Calculated properties

MgZr6Sn in P-6m2
functional: r2SCAN meta-GGA
distance to the convex hull: 23 meV per atom
cohesive energy (E_coh): 5.08 eV/atom
DOS at the Fermi level: 0.44 per eV per atom
band value of the electronic specific heat coefficient: 8.24 mJ/(mol K²)
ρ: 6.39 g/cc
formation energy per atom including spin-orbit coupling: -0.194 eV/atom

Ta2Mo3W in Cmmm
functional: PBEsol+DMFT
Sommerfeld coefficient γ: 7.044 mJ/(mol K²)

(110) RhPt surface in P4/nmm, 7.7 Å film
functional: PBEsol+DMFT
Sommerfeld coefficient γ: 9.938 mJ/(mol K²)

amorphous SiO₂–Al₂O₃–B₂O₃–TiO₂ (67.1 mol% SiO₂, 15.5 mol% Al₂O₃, 8.7 mol% B₂O₃, 8.7 mol% TiO₂)
functional: r2SCAN+rVV10
remark: a learned potential made the glass
vibrational entropy at room temperature: 1.72 k_B per atom
phonon zero-point energy: 102 meV per atom

FeNb₂Se₄ in C2/m
functional: r2SCAN meta-GGA
distance to the convex hull: 62 meV per atom
cohesive energy (E_coh): 4.77 eV/atom
DOS at the Fermi level: 0.30 per eV per atom
band value of the electronic specific heat coefficient: 4.97 mJ/(mol K²)
ρ: 6.69 g/cc

In4PAs3 in Pm
functional: r2SCAN meta-GGA
lowest q = 0 optical phonon frequency ν_opt (minus sign if imaginary): 43.19 cm-1
average linear thermal expansion coefficient at room temperature: 5.413 ×10⁻⁶ K⁻¹
overall Grueneisen parameter (T = 300 K): 0.693
Cp (300 K): 188.40 J/(mol K)
298.15 K entropy: 292.00 J/(mol K)

Co2IrNi3GeSi5 in Pmm2
functional: PBEsol+DMFT
Sommerfeld coefficient γ: 26.92 mJ/(mol K²)

Sr₂CaLaIr in P4/mmm
functional: r2SCAN meta-GGA
distance to the convex hull: 92 meV per atom
cohesive energy (E_coh): 3.59 eV/atom
DOS at the Fermi level: 0.70 per eV per atom
band value of the electronic specific heat coefficient: 8.20 mJ/(mol K²)
ρ: 4.48 g/cc
formation energy per atom including spin-orbit coupling: -0.221 eV/atom

D019 Fe₃Sn
functional: r2SCAN meta-GGA
vib. entropy (50 K): 12.0 J/(mol K)
vib. entropy (100 K): 42.4 J/(mol K)
vib. entropy (200 K): 95.6 J/(mol K)
vib. entropy (298 K): 132.0 J/(mol K)
vib. entropy (600 K): 199.2 J/(mol K)
vib. entropy (1000 K): 249.6 J/(mol K)

Zr10CrSb4As in I422
functional: r2SCAN meta-GGA
distance to the convex hull: 31 meV per atom
cohesive energy (E_coh): 5.32 eV/atom
DOS at the Fermi level: 0.71 per eV per atom
band value of the electronic specific heat coefficient: 26.7 mJ/(mol K²)
ρ: 7.43 g/cc
formation energy per atom including spin-orbit coupling: -0.728 eV/atom

Ta₄NiAl in P4/mcc
functional: r2SCAN meta-GGA
distance to the convex hull: 46 meV per atom
cohesive energy (E_coh): 6.91 eV/atom
DOS at the Fermi level: 0.70 per eV per atom
band value of the electronic specific heat coefficient: 9.84 mJ/(mol K²)
ρ: 13.7 g/cc
formation energy per atom including spin-orbit coupling: -0.240 eV/atom

beta-dichromium nitride (Cr2N) in P3̄1m, -1.6% uniaxial strain along [0001]
functional: PBEsol+DMFT
Sommerfeld coefficient γ: 11.787 mJ/(mol K²)

(101) NdCo₂As₂ surface in I4/mmm, 3.7 Å film
functional: PBEsol+DMFT
Sommerfeld coefficient γ: 26.745 mJ/(mol K²)

HgMoIr₂ in P4/mmm
functional: PBEsol+DMFT
Sommerfeld coefficient γ: 5.376 mJ/(mol K²)

SrCa2LaCu in P4/mmm
functional: r2SCAN meta-GGA
distance to the convex hull: 92 meV per atom
cohesive energy (E_coh): 2.73 eV/atom
DOS at the Fermi level: 1.15 per eV per atom
band value of the electronic specific heat coefficient: 13.50 mJ/(mol K²)
ρ: 3.18 g/cc

FeCr₂S₄ (iron chromium sulfide) in C2/m
functional: PBEsol+DMFT
Sommerfeld coefficient γ: 20.321 mJ/(mol K²)

LaScRh2Ga2 in P-3m1
functional: r2SCAN meta-GGA
distance to the convex hull: 33 meV per atom
cohesive energy (E_coh): 5.00 eV/atom
DOS at the Fermi level: 0.76 per eV per atom
band value of the electronic specific heat coefficient: 10.68 mJ/(mol K²)
ρ: 7.43 g/cc

Cs₄RuO₄ in C2/m
functional: r2SCAN+rVV10
molar heat capacity at constant volume at 50 K: 92.7 J/(mol K)
molar heat capacity at constant volume at 100 K: 141.3 J/(mol K)
molar heat capacity at constant volume at 200 K: 180.9 J/(mol K)
molar heat capacity at constant volume at 298 K: 198.9 J/(mol K)
molar heat capacity at constant volume at 600 K: 216.9 J/(mol K)
molar heat capacity at constant volume at 1000 K: 221.4 J/(mol K)

Nd₃UO₆Cl₃ in P6₃/m
functional: r2SCAN meta-GGA
vib. entropy (50 K): 34 J/(mol K)
vib. entropy (100 K): 109 J/(mol K)
vib. entropy (200 K): 244 J/(mol K)
vib. entropy (298 K): 347 J/(mol K)
vib. entropy (600 K): 554 J/(mol K)
vib. entropy (1000 K): 715 J/(mol K)

amorphous W₅₀Si₁₁N₃₉ (at.%)
functional: r2SCAN meta-GGA
remark: a learned potential made the glass
vibrational entropy at room temperature: 2.83 k_B per atom
phonon zero-point energy: 61.4 meV per atom

La2Al3 in Fdd2
functional: r2SCAN meta-GGA
distance to the convex hull: 72 meV per atom
cohesive energy (E_coh): 4.17 eV/atom
DOS at the Fermi level: 0.88 per eV per atom
band value of the electronic specific heat coefficient: 10.35 mJ/(mol K²)
ρ: 4.60 g/cc

MgWN2 in P63/mmc
functional: r2SCAN, harmonic, at constant volume
isochoric heat capacity at 298 K from r2SCAN harmonic lattice dynamics: 68.0 J/(mol K)

BaCl₂·2H₂O in P2₁/c
functional: r2SCAN meta-GGA
vib. entropy (50 K): 24.3 J/(mol K)
vib. entropy (100 K): 70.2 J/(mol K)
vib. entropy (200 K): 144.0 J/(mol K)
vib. entropy (298 K): 198.0 J/(mol K)
vib. entropy (600 K): 309.6 J/(mol K)
vib. entropy (1000 K): 400.5 J/(mol K)
measured: standard entropy 48.5 cal/(mol K) for BaCl2(H2O)2 (298 K)

Ca3SbP in Pnma
functional: r2SCAN+rVV10
vib. entropy (50 K): 24.0 J/(mol K)
vib. entropy (100 K): 66.5 J/(mol K)
vib. entropy (200 K): 133.5 J/(mol K)
vib. entropy (298 K): 178.5 J/(mol K)
vib. entropy (600 K): 263.0 J/(mol K)
vib. entropy (1000 K): 326.0 J/(mol K)

TbCrB₄ in Pbam
functional: r2SCAN meta-GGA
distance to the convex hull: 0.0 meV per atom
DOS at the Fermi level: 0.04 per eV per atom
band value of the electronic specific heat coefficient: 0.60 mJ/(mol K²)
ρ: 7.11 g/cc
net moment of the non-4f electrons: 0.00 μB per formula unit

Zr₂CuGa₂ in P4/mbm
functional: r2SCAN meta-GGA
distance to the convex hull: 70 meV per atom
cohesive energy (E_coh): 4.72 eV/atom
DOS at the Fermi level: 0.39 per eV per atom
band value of the electronic specific heat coefficient: 4.65 mJ/(mol K²)
ρ: 7.28 g/cc

FePd6Te in P4/mmm
functional: r2SCAN meta-GGA
distance to the convex hull: 58 meV per atom
cohesive energy (E_coh): 4.11 eV/atom
DOS at the Fermi level: 0.82 per eV per atom
band value of the electronic specific heat coefficient: 15.44 mJ/(mol K²)
ρ: 10.97 g/cc
formation energy per atom including spin-orbit coupling: -0.158 eV/atom

Y₅AuGa₄ in P4/mmm
functional: r2SCAN meta-GGA
distance to the convex hull: 104 meV per atom
cohesive energy (E_coh): 4.24 eV/atom
DOS at the Fermi level: 0.44 per eV per atom
band value of the electronic specific heat coefficient: 10.4 mJ/(mol K²)
ρ: 6.70 g/cc
formation energy per atom including spin-orbit coupling: -0.705 eV/atom

Ca₂Ni₆As₅ in I4/mmm
functional: r2SCAN meta-GGA
distance to the convex hull: 30 meV per atom
cohesive energy (E_coh): 4.17 eV/atom
DOS at the Fermi level: 0.61 per eV per atom
band value of the electronic specific heat coefficient: 18.8 mJ/(mol K²)
ρ: 6.62 g/cc

CrAg₇ in Fm3̄m
functional: r2SCAN meta-GGA
distance to the convex hull: 85 meV per atom
cohesive energy (E_coh): 2.86 eV/atom
DOS at the Fermi level: 0.26 per eV per atom
band value of the electronic specific heat coefficient: 4.96 mJ/(mol K²)
ρ: 9.73 g/cc

(110) Co₂PtAl₃ surface in P4/mmm, 7.9 Å film
functional: PBEsol+DMFT
Sommerfeld coefficient γ: 24.906 mJ/(mol K²)

amorphous Ni₆₀W₉Si₉N₂₂ (at.%)
functional: r2SCAN meta-GGA
remark: a learned potential made the glass
DOS at the Fermi level: 0.66 per eV per atom
γ_band: 1.8 ×10⁻⁴ k_B/K per atom